{"formula": "Ir3RuO8", "sg": "Immm, No. 71", "case": "(100) plane strained biaxially by -3%, remaining dimensions unchanged", "xc": "r2SCAN", "calculated E_gap [eV]": 0.00}
{"formula": "V3Ti2C4", "sg": "C2/m, No. 12", "case": "under 12 GPa", "xc": "HSE06", "calculated E_gap [eV]": 0.00}
{"formula": "Ni3V", "case": "(10-10) thin film, thickness t ≈ 8 Å", "xc": "HSE06", "calculated E_gap [eV]": 0.00}
{"formula": "MgHgI2", "sg": "R-3m", "case": "(11-20) surface, 6.1 Å film", "xc": "AM05", "calculated E_gap [eV]": 2.98}
{"formula": "Mo2SiP", "sg": "P4mm, No. 99", "xc": "AM05", "calculated E_gap [eV]": 0.00}
{"formula": "InKF3", "sg": "C2/m, No. 12", "xc": "HSE06", "calculated E_gap [eV]": 3.89}
{"formula": "Rb3RhCl7", "sg": "P4/mbm", "xc": "r2SCAN+rVV10", "calculated E_gap [eV]": 0.14}
{"formula": "Al4C2SSe", "sg": "I-4, No. 82", "xc": "M06-SX", "calculated E_gap [eV]": 2.44}